Simulation summary

When Fe3Ni6Zn in P21/m is calculated with r²SCAN, the cell volume V (20 atoms) is 222.8 Å³.
We ran SevenNet-0+D3(BJ) (machine-learned potential) on Na$_3$CrO$_8$ in I$\bar{4}$2m, no. 121 and found that its cell volume V is 278.5 Å³ and its number of atoms in the cell is 24.
We ran SevenNet-l3i5 (machine-learned potential) on Sr$_2$IrO$_4$ in I4/mmm, no. 139 and found that its cell volume V is 199.7 Å³ and its number of formula units Z is 2.
We ran SevenNet-l3i5 (machine-learned potential) on Pb$_3$GeSSeTe$_2$ in Pmm2, no. 25 and found that its cell volume V (Z = 1) is 242.2 Å³ and its volume per atom is 30.28 Å³.
We ran PET-OMat-S (machine-learned potential) on Sr2MnCoO6 in P4/mmm and found that its cell volume V (Z = 1) is 116.3 Å³.
We ran HSEsol on MgAl$_2$Te$_4$ in I$\bar{4}$2m, no. 121 and found that its cell volume V is 439.5 Å³ and its number of atoms in the cell is 14.
When Ag$_8$Cu$_8$Al$_{16}$GeS$_{31}$ in Cm, no. 8 is calculated with r2SCANh, the cell volume V is 2532 Å³ and the number of atoms in the cell is 128.
We ran r2SCAN+rVV10 on KPdBi in Cmcm and found that its cell volume V (12 atoms) is 328.7 Å³.
When Sr(IO$_3$)$_2$·H$_2$O in C2/c, no. 15 is calculated with r²SCAN, the cell volume V is 667.2 Å³ and the number of atoms in the cell is 48.
When ordered Cd$_{0.25}$Zn$_{0.75}$Se in I$\bar{4}$2m, no. 121 is calculated with r²SCAN, the cell volume V (16 atoms) is 384.0 Å³.
We ran r²SCAN on CaNpTiO6 in P-31c and found that its cell volume V is 244.4 Å³ and its number of formula units Z is 2.
When ZrTi$_2$GeO$_8$ in Cmm2, no. 35 is calculated with GGA-PBEsol, the cell volume V (24 atoms) is 257.0 Å³ and the volume per atom is 10.71 Å³.
We ran GGA-PBEsol on Lu$_2$Mn$_3$NiSn$_4$ in C222, no. 21 and found that its cell volume V (20 atoms) is 386.1 Å³.
When LaAuSnS in R-3m is calculated with r2SCAN+rVV10, the cell volume V (hexagonal axes, Z = 6) is 640.3 Å³.
When LaCo$_2$As$_2$ in I4/mmm, no. 139 is calculated with r²SCAN, the cell volume V (10 atoms) is 172.5 Å³ and the volume per atom is 17.25 Å³.
When MgBi$_2$ in I4$_1$22, no. 98 is calculated with GGA-PBEsol, the cell volume V is 389.5 Å³ and the number of atoms in the cell is 12.
When Tl3Ho2ScSe6 in C2/m is calculated with r2SCAN+rVV10, the cell volume V is 655.2 Å³ and the number of formula units Z is 2.
When PbPdPt$_2$O$_6$ in Cmmm, no. 65 is calculated with r²SCAN, the cell volume V is 250.9 Å³ and the number of atoms in the cell is 20.
When Sc$_2$AlN$_3$ in P$\bar{3}$m1, no. 164 is calculated with SevenNet-l3i5 (machine-learned potential), the cell volume V (Z = 1) is 62.71 Å³.
When h-BN in P63/mmc is calculated with DFT-LDA, the cell volume V (Z = 2) is 33.87 Å³.
We ran r²SCAN on Sc$_3$In$_3$TiS$_8$ in R$\bar{3}$m, no. 166 and found that its cell volume V (hexagonal axes, Z = 3) is 1038 Å³.
We ran r²SCAN on CaMg$_5$As$_4$ in P$\bar{3}$m1, no. 164 and found that its cell volume V is 221.9 Å³ and its number of atoms in the cell is 10.
We ran GFN1-xTB (tight binding) on ordered Ga$_{0.5}$Al$_{0.5}$P in P$\bar{4}$m2, no. 115 and found that its cell volume V (4 atoms) is 87.65 Å³ and its volume per atom is 21.91 Å³.
When K2NiF4-type Rb$_2$ZnF$_4$ is calculated with PET-MAD-S 1.6 (machine-learned potential), the cell volume V (14 atoms) is 232.8 Å³.
When HfPtSSe$_3$ in P3m1, no. 156 is calculated with PBE+D3(BJ), the cell volume V is 131.9 Å³ and the number of formula units Z is 1.
When CsTlNiF$_6$ in F$\bar{4}$3m, no. 216 is calculated with r2SCAN+U, the cell volume V is 604.1 Å³, the number of atoms in the cell is 36 and the volume per atom is 16.78 Å³.
When PbCu$_2$O$_2$ in C2/c, no. 15 is calculated with HSE, the cell volume V is 310.6 Å³, the number of formula units Z is 4 and the volume per atom is 15.53 Å³.
When Ti$_2$Co$_3$Pt$_3$ in R$\bar{3}$m, no. 166 is calculated with r²SCAN (remark: doubtful), the cell volume V (hexagonal axes) is 325.9 Å³ and the number of atoms in the cell is 24.
When InVC$_2$ in R3m, no. 160 is calculated with GGA-PBE, the cell volume V (hexagonal axes) is 169.2 Å³ and the number of atoms in the cell is 12.
When LaRuGe in P4/nmm, no. 129 is calculated with GGA-PBEsol, the cell volume V (6 atoms) is 128.4 Å³.
When Pb3VMnO8 in R3m is calculated with GGA-PBEsol, the cell volume V (hexagonal axes) is 550.0 Å³, the number of atoms in the cell is 39 and the volume per atom is 14.10 Å³.
When Pb$_6$ZnSe$_7$ in R$\bar{3}$m, no. 166 is calculated with MACE-MPA-0 (machine-learned potential), the cell volume V (hexagonal axes) is 1192 Å³, the number of atoms in the cell is 42 and the volume per atom is 28.38 Å³.